## CsBiZnTe3 (Cmcm)
r2SCAN+rVV10 shifted to the HSE06 gap results
direct optical absorption onset E<sub>onset</sub> at 10 μm⁻¹: 1.73 eV
theoretical maximum power conversion efficiency of a 0.5 μm thick solar cell from direct absorption: 23.2 %

## cubic perovskite KCaCl<sub>3</sub>
r2SCAN+rVV10 shifted to the HSE06 gap results
direct optical absorption onset E<sub>onset</sub> at 10 μm⁻¹: 7.25 eV
589 nm absorption coefficient due to k-conserving transitions: 0.00 per μm
theoretical maximum power conversion efficiency of a 0.5 μm thick solar cell from direct absorption: 0.0 %

## francium sodium lanthanum bromide Fr<sub>2</sub>NaLaBr<sub>6</sub> (Fm-3m)
r2SCAN+rVV10 shifted to the HSE06 gap results
direct optical absorption onset E<sub>onset</sub> at 10 μm⁻¹: 5.65 eV
589 nm absorption coefficient due to k-conserving transitions: 0.00 per μm
theoretical maximum power conversion efficiency of a 0.5 μm thick solar cell from direct absorption: 0.0 %

## Li<sub>6</sub>GeI<sub>8</sub> (Fm-3m)
r2SCAN+rVV10 shifted to the HSE06 gap results
direct optical absorption onset E<sub>onset</sub> at 10 μm⁻¹: 3.72 eV
589 nm absorption coefficient due to k-conserving transitions: 0.00 per μm
theoretical maximum power conversion efficiency of a 0.5 μm thick solar cell from direct absorption: 0.7 %

## barium cerium platinum oxide Ba<sub>2</sub>CePtO<sub>6</sub> (Fm-3m)
r2SCAN shifted to the HSE06 gap results
direct optical absorption onset E<sub>onset</sub> at 10 μm⁻¹: 3.51 eV
589 nm absorption coefficient due to k-conserving transitions: 0.00 per μm
theoretical maximum power conversion efficiency of a 0.5 μm thick solar cell from direct absorption: 1.9 %

## rubidium silver gadolinium chloride Rb<sub>2</sub>AgGdCl<sub>6</sub> (Fm-3m)
r2SCAN+rVV10 shifted to the HSE06 gap results
direct optical absorption onset E<sub>onset</sub> at 10 μm⁻¹: 6.47 eV
589 nm absorption coefficient due to k-conserving transitions: 0.00 per μm
theoretical maximum power conversion efficiency of a 0.5 μm thick solar cell from direct absorption: 0.0 %

## iron ruthenium bromide Fe<sub>2</sub>RuBr<sub>8</sub> (C2/m)
r2SCAN+U+rVV10 shifted to the HSE06 gap results
direct optical absorption onset E<sub>onset</sub> at 10 μm⁻¹: 1.93 eV
theoretical maximum power conversion efficiency of a 0.5 μm thick solar cell from direct absorption: 19.6 %

## barium manganese hafnium oxide Ba<sub>2</sub>MnHfO<sub>6</sub> (Fm-3m)
r2SCAN+U shifted to the HSE06 gap results
direct optical absorption onset E<sub>onset</sub> at 10 μm⁻¹: 3.76 eV
589 nm absorption coefficient due to k-conserving transitions: 0.00 per μm
theoretical maximum power conversion efficiency of a 0.5 μm thick solar cell from direct absorption: 0.6 %

## InUF6 (Fm-3m)
r2SCAN+U shifted to the HSE06 gap results
direct optical absorption onset E<sub>onset</sub> at 10 μm⁻¹: 3.27 eV
589 nm absorption coefficient due to k-conserving transitions: 0.00 per μm
theoretical maximum power conversion efficiency of a 0.5 μm thick solar cell from direct absorption: 2.0 %

## vacancy-ordered double perovskite Rb<sub>2</sub>HfCl<sub>6</sub> (Fm-3m)
r2SCAN+rVV10 shifted to the HSE06 gap results
direct optical absorption onset E<sub>onset</sub> at 10 μm⁻¹: 5.70 eV
589 nm absorption coefficient due to k-conserving transitions: 0.00 per μm
theoretical maximum power conversion efficiency of a 0.5 μm thick solar cell from direct absorption: 0.0 %